{"formula": "CuYBaSe3", "sg": "Cmcm, No. 63", "case": "Cu on the Y site (Cu_Y)", "xc": "r2SCAN+rVV10 with HSE06 band edges", "(-/2-) double acceptor level above the valence band [eV]": 0.72, "(-/2-) double acceptor level below the conduction band [eV]": 1.05}
{"formula": "chalcopyrite silver indium telluride", "case": "In self-interstitial (In_i)", "xc": "r2SCAN+rVV10 with HSE06 band edges", "(+/0) donor level above the valence band [eV]": 0.98, "donor ionization energy (+/0) [eV]": 0.01}
{"formula": "tin(IV) sulfite (Sn(SO3)2)", "sg": "No. 14", "case": "erbium substitutional on tin", "xc": "r2SCAN with HSE06 band edges", "remark": "further charges may be stable; 4f levels left out", "acceptor ionization energy (0/-) [eV]": 1.97, "(0/-) acceptor level below the conduction band [eV]": 2.41}
{"formula": "yttrium oxytelluride", "sg": "I4/mmm, No. 139", "case": "F on the Te site (F_Te)", "xc": "r2SCAN with HSE06 band edges", "(+/0) donor level above the valence band [eV]": 1.60, "donor ionization energy (+/0) [eV]": 0.05}
{"formula": "PaRbS3", "sg": "Pm-3m, No. 221", "case": "vacant Rb site (Va_Rb)", "xc": "HSE", "remark": "further charges may be stable", "(+/-) transition level above the valence band [eV]": 0.11, "(+/-) transition level below the conduction band [eV]": 2.02}
{"formula": "4H-silicon carbide", "case": "Ru on the C site (Ru_C), crystallographic site 2a located at 0, 0, 0.19", "xc": "r2SCAN with HSE06 band edges", "(3+/2+) triple donor level above the valence band [eV]": 0.09, "(3+/2+) triple donor level below the conduction band [eV]": 3.05, "(2+/+) double donor level above the valence band [eV]": 0.74, "(2+/+) double donor level below the conduction band [eV]": 2.40, "(+/0) donor level above the valence band [eV]": 0.85, "donor ionization energy (+/0) [eV]": 2.30}
{"formula": "rubidium bisulfate", "sg": "Pc, No. 7", "case": "F on the O site (F_O), crystallographic site 2a located at 0.84, 0.49, 0.94", "xc": "r2SCAN with HSE06 band edges", "acceptor ionization energy (0/-) [eV]": 3.94, "(0/-) acceptor level below the conduction band [eV]": 3.43}
{"formula": "β-silicon nitride", "sg": "P6_3/m, No. 176", "case": "Pt on the Si site (Pt_Si)", "xc": "r2SCAN with HSE06 band edges", "(2+/+) double donor level above the valence band [eV]": 0.20, "(2+/+) double donor level below the conduction band [eV]": 5.57, "(+/0) donor level above the valence band [eV]": 1.15, "donor ionization energy (+/0) [eV]": 4.62, "acceptor ionization energy (0/-) [eV]": 2.28, "(0/-) acceptor level below the conduction band [eV]": 3.49}
{"formula": "monoclinic GeP", "sg": "C2/m", "case": "Si on P's site, site 4i at 0.34 0 0.32", "xc": "DD-RSH-CAM", "acceptor ionization energy (0/-) [eV]": 0.04, "(0/-) acceptor level below the conduction band [eV]": 1.09}
{"formula": "Zr3GeO8", "sg": "I-42m, No. 121", "case": "N on the O site (N_O), lattice site 8i, frac. coords [0.21, 0.21, 0.41]", "xc": "HSE", "remark": "further charges may be stable", "(3+/2+) triple donor level above the valence band [eV]": 1.49, "(3+/2+) triple donor level below the conduction band [eV]": 4.24, "(2+/+) double donor level above the valence band [eV]": 1.54, "(2+/+) double donor level below the conduction band [eV]": 4.19, "(+/-) transition level above the valence band [eV]": 2.04, "(+/-) transition level below the conduction band [eV]": 3.68}
{"formula": "ScY2N3", "sg": "P-3m1, No. 164", "case": "Sc self-interstitial (Sc_i)", "xc": "r2SCAN with HSE06 band edges", "remark": "further charges may be stable", "(3+/2+) triple donor level above the valence band [eV]": 0.98, "(3+/2+) triple donor level below the conduction band [eV]": 0.01, "(2+/+) double donor level above the valence band [eV]": 0.99, "(2+/+) double donor level below the conduction band [eV]": 0.00, "(+/0) donor level above the valence band [eV]": 0.99, "donor ionization energy (+/0) [eV]": 0.00}
{"formula": "Bi3B5O12", "sg": "Pnma, No. 62", "case": "Cl on the O site (Cl_O), Wyckoff 4c, x = 0.34, y = 0.25, z = 0.15", "xc": "r2SCAN+rVV10 with HSE06 band edges", "(+/0) donor level above the valence band [eV]": 3.51, "donor ionization energy (+/0) [eV]": 1.19}